Calculated properties

1. In2SiS3 in P-1, No. 2: r²SCAN and r²SCAN+rVV10 high-frequency relative permittivity 7.98, optical index n 2.83, birefringence 0.407, normal-incidence reflectance below the band gap 0.228, electronic polarisability 25.1 Å³ per formula unit, highest LO frequency of the IR-active modes 579 cm⁻¹
2. NbTiSi4 in C2/m, No. 12: PET-OMAD-S (machine-learned potential) lowest optical phonon frequency at Γ (imaginary shown as negative) 163.2 cm⁻¹
3. Ti5WCu2 in I4/mmm, No. 139: DFT-r2SCAN formation enthalpy -0.03 eV/atom
4. La4Ru2Pd in Fdd2: DFT-r2SCAN rigidity modulus 18.2 GPa, Young's modulus (Y) 48.5 GPa, transverse contraction ratio 0.34, theoretical density 7.73 g/cc, bulk modulus B 49.0 GPa, A^U 0.66
5. (100) Mg4Ag3 surface in I4/mmm, No. 139, 5.0 Å slab: DFT-HSE06 (remark: doubtful: it includes the strain energy of another functional's geometry) surface energy 0.99 J/m2
6. Ba2Sr2Ga3 in C2/m, No. 12: DFT-r2SCAN calculated energy band gap 0.00 eV
7. LuGaO3 in P63/mmc, No. 194: r²SCAN with spin–orbit coupling hole-band spin splitting 0.00 meV, k-linear spin-splitting coefficient of the valence band 0.00 eV Å, spin-orbit-induced spin splitting in the conduction band 0.00 meV, conduction-band spin-splitting coefficient α 0.00 eV Å
8. Mn3Fe in P4/mmm: DFT-r2SCAN electric field gradient V_zz at Fe -7.11 ×10²¹ V/m², asymmetry parameter η of the Fe EFG tensor 0.00